- CrZrO₄ [I4₁/amd]: r2SCAN+U shear modulus 120 GPa, Young modulus 311 GPa
- ZrInTe [I4/mmm]: MACE-MPA-0 (machine-learned potential) Hill-averaged shear modulus GH 37.91 GPa, Young's modulus (Voigt–Reuss–Hill average) 98.18 GPa, elastic stiffness coefficient c11 107.1 GPa, elastic stiffness coefficient c12 75.01 GPa, elastic stiffness coefficient c13 52.63 GPa, elastic stiffness coefficient c33 144.7 GPa
- Ag₂BiS₃(212) [P-1], terminated by S (out of Ag₂BiS₃), with Ag₂BiS₃ beneath: r2SCAN WF 5.40 eV
- HgBeS₂ [I-42d], conduction electrons: HSE06 with spin–orbit coupling peak τ-scaled power factor σS²/τ at room temperature 2.0 ×10¹⁰ W/(m K² s), peak τ-scaled power factor σS²/τ at 600 K 5.5 ×10¹⁰ W/(m K² s), peak τ-scaled power factor σS²/τ at 900 K 9.8 ×10¹⁰ W/(m K² s)
- Cd₂ZnSeTe₂ [I-4m2]: LDA elastic stiffness coefficient c13 43.99 GPa, elastic stiffness coefficient c33 67.56 GPa, elastic stiffness coefficient c44 25.36 GPa, Poisson's ratio (Hill) 0.339, isotropic aggregate VP 3.615 km s⁻¹, polycrystalline transverse sound velocity 1.786 km s⁻¹
- Ar [Fm-3m], at 4.5 GPa: HSE06+BSE exciton binding energy (lowest direct state) 1.508 eV, EX (lowest bright state) 9.405 eV, refractive index at 589 nm including excitonic effects 1.564; vs experimental value: Ar (solid, Fm-3m): exciton binding energy = 2.36 eV (depends on the exciton model applied); Ar (solid, Fm-3m) at ambient pressure: refractive index = 1.29 (at 488 nm, 60 K)
- Li2Cu2NpS4 [C2/m]: r2SCAN shifted to the HSE06 gap long-wavelength limit of the optical refractive index n∞ 2.59, electronic part of the relative permittivity (εel) 6.72, refractive index at 589 nm 2.98, long-wavelength birefringence 0.410, birefringence value (Δn) at λ = 589 nm 0.921, threshold energy for direct absorption of 1 per micrometer 1.84 eV
- AuIrF6 [P-1]: HSE06 electronic part of the relative permittivity (εel) 3.88, index of refraction (n) 1.97, birefringence δ 0.513, reflectance R (hν < Eg) 0.107, electronic polarizability 13.3 Å³ per formula unit
- NiIr [C2/m]: r2SCAN E_form 0.01 eV per atom
- Fe₁₄RhIr [P4/mmm]: r2SCAN magnetization 2.38 T, spin polarization ratio at the Fermi level -60 %
- LiFeSiO₄ [Pc]: r2SCAN+U shifted to the HSE06 gap long-wavelength limit of the optical refractive index n∞ 1.72, electronic part of the relative permittivity (εel) 2.97, refractive index at 589 nm 1.76, long-wavelength birefringence 0.066, birefringence value (Δn) at λ = 589 nm 0.075, Abbe number 28
- Bi2Se2S [Immm], holes: HSE06 with spin–orbit coupling maximum S²σ/τ at room temperature for abs(S) ≥ 100 μV/K 21 ×10¹⁰ W/(m K² s)
- YBO₂Se [Cmc2₁], +2.4% [010] uniaxial strain: MACE-MPA-0+D3(BJ) (machine-learned potential) mean atomic volume 19.4 A^3/atom
- NaLiAgF₆ [P-31c]: LDA (remark: doubtful: the average over energy may be far from the value at the Fermi level itself, and can even change the other way) DOS near EF (about ±0.4 eV) 0.612 states/eV per atom
- CsAlGeO₄ [Imm2]: r2SCAN hull distance 21 meV atom⁻¹, atomization energy per atom 5.25 eV per atom, crystallographic density Dx 4.08 g/cm^3
- Ag₂CdSiSe₂S₂ [C2], N-for-Se substitution, at the defect's most favorable μ limit: r2SCAN with HSE06 band edges (remark: further charges may be stable) defect formation energy with EF halfway between the VBM and CBM 2.74 eV
- amorphous Hf55Si45 oxide: r2SCAN+rVV10 (remark: a learned potential made the glass; this method failed its lab check; its conductivities tend to be low) thermal conductivity at 600 K from Allen-Feldman theory 0.728 W/mK
- ordered ZnSiSb₀.₅As₁.₅ [C2], Al-for-Si substitution: HSE06 acceptor level (0/-1) above Ev 0.02 eV, acceptor level (0/-1) below Ec 1.36 eV
- rhombohedral lanthanum tungsten nitride: r2SCAN+D4 mean atomic volume 12.8 A^3/atom
- Bi₁₂TiO₂₀ [I23], Mn-for-Ti substitution: r2SCAN with HSE06 band edges ZPL for capture of a valence-band hole (initial charge state -2) 2.11 eV
- Mn₄Pt₁₅Al [P4/mmm]: r2SCAN zz component of the Al electric-field-gradient tensor in its principal axis system -0.19 ×10²¹ V/m², EFG asymmetry parameter η at the Al site 0.00, absolute value of eQV_zz/h at the aluminum nucleus 0.672 MHz, max. NQR freq. (Al) 0.202 MHz
- gallium nitride (110) (F-43m)/Ba₃As₂O₈ (01-12) (R-3m) stack: r2SCAN+rVV10 with HSE06 band edges VBO (film − the substrate) 2.34 eV, CBO (film − the substrate) -0.92 eV
- V3AlC2 [P63/mmc], B substituting for C, 1 in 16: SOGGA DOS near EF (about ±0.4 eV) 0.476 states/eV per atom
- CrFe₃As₄ [Pm]: r2SCAN bulk modulus K 74 GPa
- MgRu₂Ga₂(110) [P4/mbm], terminated by a half-occupied layer of Mg, with Ru beneath: r2SCAN WF 3.72 eV
- LiSc₂I₂Br [I4/mmm], face: (0 0 1): r2SCAN+rVV10 Wulff-averaged surface energy 0.29 J/m2, fractional area of the dominant set of symmetry-equivalent faces on the Wulff polyhedron 52 %, equilibrium crystal shape (ECS) flatness 2.7, elongation of the equilibrium crystal habit 1, degree of sphericity of the equilibrium crystal habit 0.79, ΔEf (5 nm particle) -1.062 eV per atom
- ordered Mg₀.₅Cd₀.₅Po [R3m]: r2SCAN+rVV10 shifted to the HSE06 gap theoretical offset of the absorption onset above the band gap 0.07 eV, threshold energy for direct absorption of 10 per micrometer 2.25 eV, optical absorption coefficient for vertical transitions at a wavelength of 589 nm 8.2 per μm, theoretical maximum power conversion efficiency of a 0.5 μm thick solar cell from direct absorption 27.0 %
- Zr₂NbGe [P4/mmm]: r2SCAN zirconium 4d occupation number per atom 3.1, zirconium 4d band centre (filled states only, Fermi level at zero) -1.60 eV, niobium 4d occupation number per atom 4.3, niobium 4d band centre (filled states only, Fermi level at zero) -1.22 eV, germanium 4s occupation number per atom 1.3, germanium 4s band centre (filled states only, Fermi level at zero) -8.79 eV
- La₄Ti₃O₁₂ [R-3], at 12 gigapascals: HSE06+BSE (remark: doubtful) exciton binding energy (lowest direct state) 0.333 eV, refractive index at 589 nm including excitonic effects 2.432
- La2CuSb4 [P-4m2]: r2SCAN phonon energy ħω below which 50% of the resistivity ρ(77 K) arises 9.0 meV
- InSb₂S₄Cl [C2/m]: r2SCAN+rVV10 E_form -0.59 eV per atom
- SrLaMg4 [F-43m]: r2SCAN interband ε2 at 3 eV 9.6, interband ε2 at 5 eV 3.5